Ge4WSiO8 [P2/m] by PET-MAD-S 1.6 (machine-learned potential) -> cell volume (Z = 1) 184.4 Å³
Bi2Sn3Ga2 [Pnnm] by r²SCAN+rVV10 -> cell volume 372.4 Å³, number of formula units Z 2
Ba2AlTaO6 [P4/mmm] by GGA-PBE -> cell volume 132.6 Å³, number of formula units Z 1
Zr2Ta2NbCo [C2/m] by GGA-PBEsol -> cell volume (12 atoms) 217.6 Å³
KCuPo [P63/mmc] by GGA-PBE -> cell volume 193.9 Å³, number of atoms in the cell 6
SrPt3B [P4mm] by r²SCAN -> cell volume (Z = 1) 82.70 Å³
Ca3Li2Zn2P4 [P-3m1] by r²SCAN+SOC -> cell volume (11 atoms) 210.1 Å³
Hf3Ba2O8 [C2/m] by GGA-PBEsol -> cell volume 415.9 Å³, number of formula units Z 2